{"compound": "ErPt2 on 3C-SiC(110)", "method": "r²SCAN", "interface energy per unit area [J m⁻²]": 1.62}
{"compound": "HfNi₂Ga/diamond (111) Schottky junction", "method": "r²SCAN", "interface energy per unit area [J m⁻²]": 3.14}